Task: estimate the MACE-MPA-0 (machine-learned potential) result for Fe5Ru [No. 12].
Answer: isotropic shear modulus μ (Hill approximation) 83.22 GPa, polycrystalline Young's modulus (Hill) 217.1 GPa, Poisson's ratio ν_H in the Hill approximation 0.304, longitudinal sound speed in the polycrystalline material 5.877 km s⁻¹, v_t (polycrystal) 3.116 km s⁻¹ and Debye temperature Θ_D from the average sound velocity 449.4 K

Task: estimate the MACE-MPA-0 (machine-learned potential) result for TaNbCo4Al6 [No. 139].
Answer: isotropic shear modulus μ (Hill approximation) 95.73 GPa, polycrystalline Young's modulus (Hill) 245.5 GPa, highest zone-center phonon frequency of the computed cell 367.0 1/cm, ΔE_mix vs. P4/mmm NbCo2Al3 and P4/mmm TaCo2Al3 0.141 meV/atom, Poisson's ratio ν_H in the Hill approximation 0.282 and longitudinal sound speed in the polycrystalline material 6.693 km s⁻¹

Task: estimate the PET-OMAD-S (machine-learned potential) result for HfZrH4 [No. 123].
Answer: isotropic shear modulus μ (Hill approximation) 22.60 GPa, polycrystalline Young's modulus (Hill) 64.46 GPa, highest zone-center phonon frequency of the computed cell 1344 1/cm, ΔE_mix vs. I4/mmm ZrH2 and I4/mmm HfH2 0.322 meV/atom, Poisson's ratio ν_H in the Hill approximation 0.426 and longitudinal sound speed in the polycrystalline material 4.483 km s⁻¹

Q: What does MACE-MPA-0 (machine-learned potential) give for Pd2InAl [P4/mmm]?
A: The isotropic shear modulus μ (Hill approximation) is 34.36 GPa, the polycrystalline Young's modulus (Hill) is 94.11 GPa, the C11 is 154.7 GPa, the C12 is 106.8 GPa, the C13 is 102.4 GPa and the C33 is 149.5 GPa.

Q: What does PET-OMat-S (machine-learned potential) give for Ni3SbI3 [No. 6]?
A: The isotropic shear modulus μ (Hill approximation) is 12.49 GPa, the polycrystalline Young's modulus (Hill) is 33.63 GPa, the Poisson's ratio ν_H in the Hill approximation is 0.347, the longitudinal sound speed in the polycrystalline material is 2.920 km s⁻¹, the v_t (polycrystal) is 1.415 km s⁻¹ and the Debye temperature Θ_D from the average sound velocity is 160.2 K.

Task: estimate the MACE-MPA-0 (machine-learned potential) result for Ni8Cd [No. 139].
Answer: isotropic shear modulus μ (Hill approximation) 73.60 GPa, polycrystalline Young's modulus (Hill) 193.2 GPa, C11 279.3 GPa, C12 94.13 GPa, C13 141.9 GPa and C33 230.5 GPa

Task: estimate the PET-OMat-S (machine-learned potential) result for Cu5Al3 [P3m1].
Answer: isotropic shear modulus μ (Hill approximation) 38.25 GPa, polycrystalline Young's modulus (Hill) 103.4 GPa, C11 159.0 GPa, C12 97.23 GPa, C13 81.60 GPa and C33 205.9 GPa

Q: What does WC give for half-Heusler hafnium nickel tin [No. 216]?
A: The isotropic shear modulus μ (Hill approximation) is 83.74 GPa, the polycrystalline Young's modulus (Hill) is 209.6 GPa, the C11 is 263.1 GPa, the C12 is 79.13 GPa and the C44 is 78.65 GPa.
Experimentally, it has a shear modulus of 65.9 GPa (half-Heusler, isotropic polycrystal, printed as c44, RUS) and a Young's modulus of 161.1 GPa (half-Heusler, polycrystal, hot-pressed, RUS).

Q: What does PET-OMat-S (machine-learned potential) give for Ni4InGe3 [No. 229]?
A: The isotropic shear modulus μ (Hill approximation) is 13.18 GPa, the polycrystalline Young's modulus (Hill) is 38.17 GPa, the C11 is 137.2 GPa, the C12 is 115.8 GPa, the C44 is 15.13 GPa and the Poisson's ratio ν_H in the Hill approximation is 0.448.

Task: estimate the MACE-MPA-0 (machine-learned potential) result for PtPd2Ge4 [R-3m].
Answer: isotropic shear modulus μ (Hill approximation) 18.74 GPa, polycrystalline Young's modulus (Hill) 52.96 GPa, C11 111.3 GPa, C12 95.63 GPa, C13 80.96 GPa and C33 197.4 GPa

Q: What does PET-OMAD-S (machine-learned potential) give for Ta4Ru3Al [P4/mmm]?
A: The isotropic shear modulus μ (Hill approximation) is 81.94 GPa, the polycrystalline Young's modulus (Hill) is 217.9 GPa, the C11 is 366.4 GPa, the C12 is 116.5 GPa, the C13 is 171.0 GPa and the C33 is 272.7 GPa.

Q: What does MACE-MPA-0 (machine-learned potential) give for NiPd3In8 [No. 221]?
A: The isotropic shear modulus μ (Hill approximation) is 26.68 GPa, the polycrystalline Young's modulus (Hill) is 70.82 GPa, the highest zone-center phonon frequency of the computed cell is 156.7 1/cm, the ΔE_mix vs. Fm-3m PdIn2 and Fm-3m NiIn2 is 1.052 meV/atom, the Poisson's ratio ν_H in the Hill approximation is 0.327 and the longitudinal sound speed in the polycrystalline material is 3.574 km s⁻¹.

Task: estimate the MACE-MPA-0 (machine-learned potential) result for LiAgC2 [P-6m2].
Answer: isotropic shear modulus μ (Hill approximation) 24.58 GPa, polycrystalline Young's modulus (Hill) 65.22 GPa, C11 72.90 GPa, C12 47.11 GPa, C13 9.81 GPa and C33 364.8 GPa

Q: What does SevenNet-l3i5 (machine-learned potential) give for Ca2HfBiO6 [No. 14]?
A: The isotropic shear modulus μ (Hill approximation) is 66.81 GPa, the polycrystalline Young's modulus (Hill) is 171.9 GPa, the highest zone-center phonon frequency of the computed cell is 689.0 1/cm, the Poisson's ratio ν_H in the Hill approximation is 0.287, the longitudinal sound speed in the polycrystalline material is 5.755 km s⁻¹ and the v_t (polycrystal) is 3.147 km s⁻¹.

Q: What does PBEsol give for MgZnC [No. 166] (2/2 superlattice)?
A: The isotropic shear modulus μ (Hill approximation) is 84.31 GPa, the polycrystalline Young's modulus (Hill) is 204.0 GPa, the Poisson's ratio ν_H in the Hill approximation is 0.209, the longitudinal sound speed in the polycrystalline material is 7.052 km s⁻¹, the v_t (polycrystal) is 4.274 km s⁻¹ and the Debye temperature Θ_D from the average sound velocity is 611.0 K.

Q: What does PET-OMAD-S (machine-learned potential) give for La4NAsSb2 [No. 10]?
A: The isotropic shear modulus μ (Hill approximation) is 20.61 GPa, the polycrystalline Young's modulus (Hill) is 55.69 GPa, the Poisson's ratio ν_H in the Hill approximation is 0.351, the longitudinal sound speed in the polycrystalline material is 3.718 km s⁻¹, the v_t (polycrystal) is 1.782 km s⁻¹ and the Debye temperature Θ_D from the average sound velocity is 195.5 K.

Task: estimate the PET-OMat-S (machine-learned potential) result for La4Sc [No. 139].
Answer: isotropic shear modulus μ (Hill approximation) 14.90 GPa, polycrystalline Young's modulus (Hill) 37.33 GPa, C11 45.83 GPa, C12 9.68 GPa, C13 20.02 GPa and C33 35.78 GPa

Task: estimate the HSE06 result for Cs2NiBr5 [No. 123].
Answer: isotropic shear modulus μ (Hill approximation) 5.92 GPa, polycrystalline Young's modulus (Hill) 14.84 GPa, highest zone-center phonon frequency of the computed cell 273.0 1/cm, largest on-site spin moment 1.137 μ_B, Poisson's ratio ν_H in the Hill approximation 0.253 and longitudinal sound speed in the polycrystalline material 2.142 km s⁻¹

Q: What does PET-OMat-S (machine-learned potential) give for La2RhGe [No. 38]?
A: The isotropic shear modulus μ (Hill approximation) is 15.73 GPa, the polycrystalline Young's modulus (Hill) is 43.69 GPa, the Poisson's ratio ν_H in the Hill approximation is 0.389, the longitudinal sound speed in the polycrystalline material is 3.436 km s⁻¹, the v_t (polycrystal) is 1.463 km s⁻¹ and the Debye temperature Θ_D from the average sound velocity is 167.0 K.

Q: What does rVV10 give for Sn2PtS4Se2 [No. 12]?
A: The isotropic shear modulus μ (Hill approximation) is 20.38 GPa, the polycrystalline Young's modulus (Hill) is 51.98 GPa and the Poisson's ratio ν_H in the Hill approximation is 0.276.

Q: What does PET-MAD-S 1.6 (machine-learned potential) give for Pd6BiTe2 [I4mm]?
A: The isotropic shear modulus μ (Hill approximation) is 23.24 GPa, the polycrystalline Young's modulus (Hill) is 64.36 GPa, the C11 is 117.6 GPa, the C12 is 74.93 GPa, the C13 is 81.30 GPa and the C33 is 131.2 GPa.

Task: estimate the MACE-MPA-0 (machine-learned potential) result for YScIn2N4 [No. 65].
Answer: isotropic shear modulus μ (Hill approximation) 108.7 GPa, polycrystalline Young's modulus (Hill) 268.7 GPa, Poisson's ratio ν_H in the Hill approximation 0.236, longitudinal sound speed in the polycrystalline material 6.870 km s⁻¹, v_t (polycrystal) 4.038 km s⁻¹ and Debye temperature Θ_D from the average sound velocity 565.8 K

Q: What does PET-OMat-S (machine-learned potential) give for CaAgZnSi2 [No. 119]?
A: The isotropic shear modulus μ (Hill approximation) is 42.37 GPa, the polycrystalline Young's modulus (Hill) is 106.3 GPa, the C11 is 130.7 GPa, the C12 is 28.05 GPa, the C13 is 45.91 GPa and the C33 is 154.0 GPa.

Q: What does SevenNet-0 (machine-learned potential) give for YNiPb [P63/mmc]?
A: The isotropic shear modulus μ (Hill approximation) is 18.39 GPa, the polycrystalline Young's modulus (Hill) is 51.03 GPa, the C11 is 118.8 GPa, the C12 is 94.16 GPa, the C13 is 59.45 GPa and the C33 is 72.70 GPa.

Task: estimate the PET-OMat-S (machine-learned potential) result for Ti8Mn2Co3Rh3 [I4/mmm].
Answer: isotropic shear modulus μ (Hill approximation) 57.87 GPa, polycrystalline Young's modulus (Hill) 155.8 GPa, highest zone-center phonon frequency of the computed cell 342.9 1/cm, ΔE_mix vs. P4/mmm Ti4MnRh3 and P4/mmm Ti4MnCo3 11.33 meV/atom, Poisson's ratio ν_H in the Hill approximation 0.346 and longitudinal sound speed in the polycrystalline material 5.808 km s⁻¹

Q: What does SevenNet-l3i5 (machine-learned potential) give for MgCdRh8Zn4Sn2 [No. 139] (cell parameters taken from MgCdRh8Zn4Ge2)?
A: The isotropic shear modulus μ (Hill approximation) is 46.58 GPa, the polycrystalline Young's modulus (Hill) is 130.6 GPa, the C11 is 256.5 GPa, the C12 is 203.2 GPa, the C13 is 210.0 GPa and the C33 is 237.2 GPa.

Task: estimate the MACE-MPA-0 (machine-learned potential) result for BeHgMnTe3 [Imm2] (remark: not the ground state).
Answer: isotropic shear modulus μ (Hill approximation) 16.45 GPa, polycrystalline Young's modulus (Hill) 43.65 GPa, Poisson's ratio ν_H in the Hill approximation 0.327, longitudinal sound speed in the polycrystalline material 3.301 km s⁻¹, v_t (polycrystal) 1.673 km s⁻¹ and Debye temperature Θ_D from the average sound velocity 178.7 K

Q: What does PET-OMat-S (machine-learned potential) give for MgNb2Rh3 [P4/mmm]?
A: The isotropic shear modulus μ (Hill approximation) is 58.81 GPa, the polycrystalline Young's modulus (Hill) is 156.9 GPa, the C11 is 229.5 GPa, the C12 is 113.8 GPa, the C13 is 129.7 GPa and the C33 is 217.1 GPa.

Task: estimate the PBEsol result for ScCl3 (scandium chloride) [No. 176].
Answer: isotropic shear modulus μ (Hill approximation) 7.54 GPa, polycrystalline Young's modulus (Hill) 18.40 GPa, C11 6.64 GPa, C12 1.68 GPa and C13 6.21 GPa

Task: estimate the r²SCAN result for SiGe7 [No. 115].
Answer: isotropic shear modulus μ (Hill approximation) 57.73 GPa, polycrystalline Young's modulus (Hill) 138.1 GPa, C11 161.5 GPa, C12 19.79 GPa and C13 46.64 GPa

Q: What does PET-OMAD-S (machine-learned potential) give for MgSe (magnesium selenide) [No. 36]?
A: The isotropic shear modulus μ (Hill approximation) is 11.28 GPa, the polycrystalline Young's modulus (Hill) is 31.42 GPa, the highest zone-center phonon frequency of the computed cell is 301.8 1/cm, the Poisson's ratio ν_H in the Hill approximation is 0.393, the longitudinal sound speed in the polycrystalline material is 4.411 km s⁻¹ and the v_t (polycrystal) is 1.855 km s⁻¹.

Q: What does HSE06 give for SrLiP [No. 187]?
A: The isotropic shear modulus μ (Hill approximation) is 32.23 GPa, the polycrystalline Young's modulus (Hill) is 78.26 GPa, the C11 is 106.2 GPa, the C12 is 26.90 GPa, the C13 is 10.18 GPa and the C33 is 104.6 GPa.